DFT results

r²SCAN gives La5Ge3C (P63/mcm) a unit-cell volume of 493.0 Å³ and a number of formula units Z of 2.

r²SCAN predicts that Mg4Zn3NiO8 (P3m1) has a cell volume (Z = 1) of 188.2 Å³.

LDA predicts that Pb2BiTaO6 (P4/mmm) has a unit cell volume (Z = 1) of 146.4 Å³.

PBEsol+SOC gives PtCu3 (Pm-3m) a unit-cell volume (4 atoms) of 49.22 Å³.

r²SCAN gives Ni5Be3Si4 (R3m) a unit cell volume (hexagonal axes, Z = 3) of 389.9 Å³.

r²SCAN+rVV10 predicts that BiTe2 (C2/m) has a cell volume of 416.4 Å³ and a number of formula units Z of 4.

PBE gives SiSn (F-43m) a unit cell volume of 223.5 Å³ and a number of formula units Z of 4.

LDA predicts that CrSi2 (I4/mmm) has a volume of the unit cell of 67.81 Å³ and a number of formula units Z of 2.

r²SCANh predicts that ordered Cu2Sn0.125Si0.875Se2S (Pm) has a unit cell volume of 951.8 Å³ and a number of atoms in the cell of 48.

r²SCAN+rVV10 predicts that BaAl2Se4 (Cccm) has a unit-cell volume (28 atoms) of 800.2 Å³.

r²SCAN predicts that NaSr4SnSe4 (P-4) has a unit cell volume of 1235 Å³ and a number of atoms in the cell of 40.

SevenNet-l3i5 (machine-learned potential) gives SnSiO3 (P2/c) a conventional cell volume of 140.0 Å³, a number of formula units Z of 2 and a volume per atom of 14.00 Å³.

PBE predicts that metallic silver (Fm-3m) has a unit cell volume of 71.41 Å³ and a number of atoms in the cell of 4.

PBE predicts that diamond-cubic germanium (Fd-3m) has a cell volume of 191.9 Å³ and a number of atoms in the cell of 8.

PET-MAD-S 1.6 (machine-learned potential) gives W3Ti2 (C2/m) a conventional cell volume of 160.5 Å³ and a number of formula units Z of 2.

r²SCAN gives CaBeSe2 (I-42d) a volume of the unit cell of 355.1 Å³, a number of atoms in the cell of 16 and a volume per atom of 22.20 Å³.

PBEsol predicts that CeLuGa2O6 (R32) has a cell volume V (hexagonal axes, 30 atoms) of 335.1 Å³.

PBEsol gives TaIrGe (P-42m) a conventional cell volume of 216.6 Å³ and a number of formula units Z of 4.

r²SCAN gives Y4SiPS2 (P2/m) a cell volume of 182.2 Å³ and a number of formula units Z of 1.

LDA predicts that SrCaAuCu (Amm2) has a conventional cell volume of 197.8 Å³ and a number of atoms in the cell of 8.

r²SCAN predicts that Y2ZrN3 (P63/mmc) has a conventional cell volume (12 atoms) of 163.9 Å³.

LDA predicts that ordered YIn0.5Ga0.5Se3 (P-6m2) has a unit cell volume (10 atoms) of 262.6 Å³ and a volume per atom of 26.26 Å³.

SevenNet-0 (machine-learned potential) predicts that LiBiO2 (R-3m) has a cell volume (hexagonal axes) of 164.3 Å³ and a number of formula units Z of 3.

r²SCAN predicts that ZrTi2Fe9 (R-3m) has a cell volume (hexagonal axes, 36 atoms) of 485.3 Å³.

PBEsol gives Cs2PNO6 (Pm) a conventional cell volume of 223.6 Å³ and a number of atoms in the cell of 10.

PET-OMAD-S (machine-learned potential) gives LiSbTe2 (R-3m) a volume of the conventional unit cell (hexagonal axes, 12 atoms) of 327.7 Å³.

PBE predicts that AuSn3 (Fm-3m) has a unit cell volume (Z = 4) of 400.4 Å³ and a volume per atom of 25.03 Å³.

PET-OMat-S (machine-learned potential) predicts that NaLiFe2F6 (Amm2) (remark: doubtful: it relaxed to a cell whose proportions differ from the given one's by over 8%) has a unit-cell volume (20 atoms) of 235.8 Å³ and a volume per atom of 11.79 Å³.

r²SCAN gives TiOsFeAl (F-43m) a cell volume V of 213.7 Å³ and a number of atoms in the cell of 16.

r²SCAN+rVV10 predicts that Ca2LaAl3Sn2O12 (I41/acd) has a cell volume (160 atoms) of 1958 Å³ and a volume per atom of 12.24 Å³.

HSE06 predicts that ordered Hf0.5Ti0.5PtW (Imm2) has a volume of the unit cell (12 atoms) of 205.1 Å³.

MACE-MPA-0 (machine-learned potential) predicts that PdNiSn (P4/nmm) has a unit cell volume (6 atoms) of 97.96 Å³ and a volume per atom of 16.33 Å³.